Calculated properties

At the r²SCAN+rVV10 level, BaF2 (111) (Fm-3m) covered by Pt (111) (Fm-3m) shows a shortest interatomic distance across the interface of 2.19 angstrom and a dipole-induced potential shift at the interface of 1.05 eV.

At the r²SCAN+rVV10 level, ZnAs (100) (Pbca) covered by TiSi2 (021) (Cmcm) shows a shortest interatomic distance across the interface of 2.32 angstrom and a dipole-induced potential shift at the interface of -0.05 eV.

According to r²SCAN+rVV10, Im-3m Ta(110) on P-43m Cu3VSe4(110) has a shortest interatomic distance across the interface of 2.53 angstrom and a dipole-induced potential shift at the interface of 1.34 eV.

At the r²SCAN+rVV10 level, BeO (10-10) (P63mc) covered by IrGe (101) (Pnma) shows a shortest interatomic distance across the interface of 2.00 angstrom and a dipole-induced potential shift at the interface of 1.03 eV.

According to r²SCAN+rVV10, Fm-3m Rh(111) on I4/mmm Ba2ZrS4(001) has a shortest interatomic distance across the interface of 2.27 angstrom and a dipole-induced potential shift at the interface of 2.45 eV.

According to r²SCAN+rVV10, Pm-3m FeRh(110) on P-3m1 MgBe2N2(10-11) has a shortest interatomic distance across the interface of 2.16 angstrom and a dipole-induced potential shift at the interface of 1.95 eV.

According to r²SCAN+rVV10, HfSe3 (001) (P21/m) covered by CuAl (10-1) (C2/m) has a shortest interatomic distance across the interface of 2.37 angstrom and a dipole-induced potential shift at the interface of -0.51 eV.

According to r²SCAN+rVV10, Pnma NiSi(001) on F-43m ZnSe(110) has a shortest interatomic distance across the interface of 2.32 angstrom and a dipole-induced potential shift at the interface of -0.37 eV.

According to r²SCAN+rVV10, Fm-3m HoAs(100) on F-43m CdSe(100) has a shortest interatomic distance across the interface of 2.65 angstrom and a dipole-induced potential shift at the interface of -0.44 eV.

According to r²SCAN+rVV10, Ga2AsP (001) (P-4m2) [zincblende (100)] covered by MgAl2O4 (100) (Fd-3m), fit 4 has a shortest interatomic distance across the interface of 1.90 angstrom.

According to r²SCAN+rVV10, Fm-3m Pt(100) on Fd-3m MgRh2O4(100) has a shortest interatomic distance across the interface of 2.01 angstrom and a dipole-induced potential shift at the interface of 0.654 eV.

At the r²SCAN+rVV10 level, P-43m Cu3TaS4(100) on I-4 ZnAl2Se4(001) shows a shortest interatomic distance across the interface of 2.36 angstrom.

According to r²SCAN+rVV10, MgO (100) (Fm-3m) covered by YZn (110) (Pm-3m) has a shortest interatomic distance across the interface of 2.37 angstrom.

According to r²SCAN+rVV10, NbAs (001) (I41md) covered by PrHg (100) (Pm-3m) has a shortest interatomic distance across the interface of 3.08 angstrom.

At the r²SCAN+rVV10 level, MoS2 (0001) (P63/mmc) covered by CoPt (101) (P4/mmm) shows a shortest interatomic distance across the interface of 2.35 angstrom and a dipole-induced potential shift at the interface of 0.155 eV.

According to r²SCAN+rVV10, CaZn2P2 (0001) (P-3m1) covered by Ca (111) (Fm-3m) has a shortest interatomic distance across the interface of 2.95 angstrom and a dipole-induced potential shift at the interface of -1.08 eV.

According to r²SCAN+rVV10, BaPdS2 (010) (Cmcm) covered by SrGa4 (101) (I4/mmm) has a shortest interatomic distance across the interface of 2.80 angstrom and a dipole-induced potential shift at the interface of -0.731 eV.

At the r²SCAN+rVV10 level, MgB4 (001) (Pnma) covered by Mg (0001) (P63/mmc) shows a shortest interatomic distance across the interface of 2.37 angstrom and a dipole-induced potential shift at the interface of -0.707 eV.

According to r²SCAN+rVV10, Pm-3m TbHg(100) on Fd-3m Ge(100) has a shortest interatomic distance across the interface of 2.74 angstrom and a dipole-induced potential shift at the interface of -1.19 eV.

At the r²SCAN+rVV10 level, BaSnF6 (11-20) (R-3) covered by YCu5 (0001) (P6/mmm) shows a shortest interatomic distance across the interface of 2.14 angstrom and a dipole-induced potential shift at the interface of 0.227 eV.

According to r²SCAN+rVV10, SnO2 (100) (P42/mnm) covered by Y2BiO2 (001) (I4/mmm) has a shortest interatomic distance across the interface of 2.27 angstrom and a dipole-induced potential shift at the interface of -1.57 eV.

According to r²SCAN+rVV10, HfO2 (101) (P42/nmc) covered by Sr (0001) (P63/mmc) has a shortest interatomic distance across the interface of 2.49 angstrom and a dipole-induced potential shift at the interface of -0.04 eV.

At the r²SCAN+rVV10 level, PbTiO3 (100) (P4mm) covered by CuAl (001) (C2/m) shows a shortest interatomic distance across the interface of 1.86 angstrom and a dipole-induced potential shift at the interface of 0.470 eV.

According to r²SCAN+rVV10, Mg4Ta2O9 (0001) (P-3c1) covered by Nb (110) (Im-3m), fit 2 has a shortest interatomic distance across the interface of 2.26 angstrom and a dipole-induced potential shift at the interface of 2.46 eV.

According to r²SCAN+rVV10, TlSbTe2 (0001) (R-3m) covered by PtIn2 (111) (Fm-3m) has a shortest interatomic distance across the interface of 2.82 angstrom and a dipole-induced potential shift at the interface of 0.76 eV.

According to r²SCAN+rVV10, I41md TaP(001) on Fm-3m Pt(111) has a shortest interatomic distance across the interface of 2.57 angstrom and a contact potential difference Φ(TaP) − Φ(Pt) of -1.33 eV.

At the r²SCAN+rVV10 level, I-42d SiO2(101) on P42/mnm SnO2(101), fit 2 shows a shortest interatomic distance across the interface of 1.68 angstrom.

At the r²SCAN+rVV10 level, Si3N4 (10-10) (P63/m) covered by Zr (0001) (P63/mmc) shows a shortest interatomic distance across the interface of 2.11 angstrom and a dipole-induced potential shift at the interface of -0.55 eV.

At the r²SCAN+rVV10 level, Si3N4 (10-10) (P63/m) covered by PtGe2 (010) (Pnnm) shows a shortest interatomic distance across the interface of 1.93 angstrom and a dipole-induced potential shift at the interface of -1.03 eV.

According to r²SCAN+rVV10, Ca4Al6O13 (100) (I-43m) covered by Au (100) (Fm-3m) has a shortest interatomic distance across the interface of 2.26 angstrom and a dipole-induced potential shift at the interface of 1.75 eV.

According to r²SCAN+rVV10, Li2O (111) (Fm-3m) covered by Sn (100) (I41/amd) has a shortest interatomic distance across the interface of 3.20 angstrom and a dipole-induced potential shift at the interface of 1.36 eV.

At the r²SCAN+rVV10 level, NbP (001) (I41md) covered by Ni (110) (Fm-3m), fit 2 shows a shortest interatomic distance across the interface of 2.41 angstrom.